Simulation summary

Calculations on Li3Au (Fm-3m, #225) with PET-OMAD-S (machine-learned potential) yield a unit cell volume (Z = 4) of 239.9 Å³.
With DFT (r2SCAN), we obtain for BaAgInSn2 (I-4m2, #119) a unit cell volume of 291.0 Å³, a number of formula units Z of 2 and a volume per atom of 29.10 Å³.
Calculations on MnThTe3 (Cmcm, #63) with r²SCAN+rVV10 yield a unit cell volume of 588.0 Å³, a number of formula units Z of 4 and a volume per atom of 29.40 Å³.
With DFT (r2SCAN), we obtain for Ba4Au7GaF32 (P1, #1) a unit cell volume of 709.7 Å³, a number of atoms in the cell of 44 and a volume per atom of 16.13 Å³.